DFT results

Al<sub>2</sub>MgSrGe<sub>2</sub> (space group P-3m1, No. 164) | DFT (r2SCAN) | incompressibility 50 GPa